Computed values

Formula & Space group & Functional & Remark & Result \\
\hline
AgH2N & P42/ncm & optB88-vdW & - & unit cell volume 149.9 Å³; number of atoms in the cell 16; volume per atom 9.372 Å³ \\
C$_{7}$Os$_{2}$W$_{8}$ & R-3m, #166 & r2SCAN meta-GGA & - & cell volume V (hexagonal axes) 567.6 Å³; number of formula units Z 3 \\
Al$_{2}$Li$_{2}$O$_{5}$V & P2/c, #13 & r2SCAN+U & - & conventional cell volume (Z = 4) 337.6 Å³ \\
Ag$_{8}$LaTe$_{6}$ & R-3, #148 & DFT (PBEsol) & - & volume of the unit cell (hexagonal axes) 1131 Å³; number of atoms in the cell 45 \\
CdO$_{6}$Ru$_{2}$ & P-31m, #162 & r2SCAN meta-GGA & - & unit cell volume 108.8 Å³; number of formula units Z 1 \\
Sc2InGaO6 & P-6m2 & MACE-MPA-0 (machine-learned potential) & - & cell volume 124.1 Å³; number of atoms in the cell 10 \\
uranium diantimonide (USb$_{2}$) & P4/nmm, #129 & MACE-MPA-0 (machine-learned potential) & not the ground state & unit cell volume 161.1 Å³; number of atoms in the cell 6 \\
V5Cu & P4/mmm & r2SCAN+rVV10 & - & unit-cell volume 77.50 Å³; number of formula units Z 1 \\